rhombohedral Ag<sub>7</sub>SbSe<sub>6</sub> (space group R3, no. 146) was studied in DFT (r2SCAN), where its centroid of the occupied Se 4p PDOS (E<sub>F</sub> = 0) equals -2.69 eV.

Within r²SCAN+rVV10, rhombohedral SmTlTe<sub>2</sub> (space group R-3m, no. 166) (T/K = 300) is found to have a κ<sub>ph</sub> of 1.3 W m-1 K-1, a phonon thermal conductivity of the isotopically pure crystal of 1.3 W m-1 K-1, a lattice thermal conductivity at a grain size of 100 nm of 0.97 W m-1 K-1, a lattice thermal diffusivity of 1.1 mm²/s, an isochoric heat capacity per unit volume of 1.16 MJ/(m³ K) and a heat-capacity-weighted anharmonic linewidth (% of frequency) of 3.4.

Within DFT (r2SCAN), tetragonal BeZnSi<sub>2</sub>N<sub>4</sub> (space group I-4, no. 82) (remark: signs depend on the cell's orientation) is found to have a d<sub>14</sub> of 0.4 pC/N, a d<sub>15</sub> of 0.8 pC/N, a d<sub>31</sub> of 0.5 pC/N and a d<sub>36</sub> of 0.5 pC/N.

Within r²SCAN+rVV10 with HSE06 band edges, an interstitial H atom (H<sub>i</sub>) in rhombohedral BiSb<sub>3</sub>Te<sub>6</sub> (space group R-3m, no. 166) (growth conditions giving the lowest defect formation energy) is found to have an energy of formation for net charge +1 with the electron chemical potential at the VBM of 1.41 eV and an energy of formation for net charge -1 with the electron chemical potential at the VBM of 2.22 eV.

Within hybrid DFT (HSE06), trigonal IrLaBaO<sub>6</sub> (space group P312, no. 149) is found to have a theoretical smallest direct band-gap energy E<sub>g</sub>,dir of 0.44 eV.

triclinic Zn<sub>2</sub>Cu<sub>3</sub>O<sub>5</sub> (space group P-1, no. 2) was studied in DFT (r2SCAN), where its formation energy from the elements equals -1.06 eV per atom.

orthorhombic Ga<sub>2</sub>MnSc (space group Cmcm, no. 63) was studied in DFT (r2SCAN), where its μ_Sc equals -0.19 Bohr magnetons, its μ_Mn equals 3.51 Bohr magnetons and its μ_Ga equals -0.05 Bohr magnetons.

A substitutional Zr impurity at the Y site (Zr<sub>Y</sub>) in orthorhombic Y<sub>2</sub>BaTe<sub>4</sub> (space group Pnma, no. 62) (Wyckoff 4c, x = 0.08, y = 0.25, z = 0.9, in the chemical potential limit that most favors the defect) was studied in r²SCAN+rVV10 with HSE06 band edges (remark: further charges may be stable), where its energy of formation for net charge +1 with the electron chemical potential at the VBM equals -0.67 eV, its energy of formation for net charge 0 with the electron chemical potential at the VBM equals 0.43 eV and its energy of formation for net charge -1 with the electron chemical potential at the VBM equals 2.14 eV.

InOF (space group Fddd) was studied in DFT (r2SCAN), where its ΔE(VB1–VB2) equals 0.29 eV.

Within DFT (r2SCAN), hexagonal SnInHf<sub>4</sub>N<sub>2</sub> (space group P-6m2, no. 187) is found to have a rigidity modulus of 90.2 GPa, an elastic modulus (E) of 227 GPa, a Poisson's ratio (μ) of 0.26, a theoretical density of 12.1 g/cm3, a bulk modulus under hydrostatic loading of 158 GPa and a universal anisotropy of 0.12.

hexagonal Cr<sub>3</sub>InTe<sub>3</sub> (space group P6<sub>3</sub>/m, no. 176) was studied in r²SCAN + spin-orbit coupling, where its orbital moment μ<sub>L</sub> of Te for spins parallel to the a axis equals -0.001 Bohr magnetons.

Within DFT (r2SCAN), tetragonal Bi<sub>2</sub>AgPd<sub>9</sub> (space group P4/mmm, no. 123) (6 GPa) is found to have a density of states N(E) averaged over approximately E<sub>F</sub> ± 0.4 eV of 0.578 states/eV per atom.